MnGa2Cl8 (Pc) / r²SCAN+U+rVV10 / net spin moment: 0.45 μB/atom
Ru5CrTa2B2 (P4/mbm) / r2SCAN / net spin moment: 0.17 μB/atom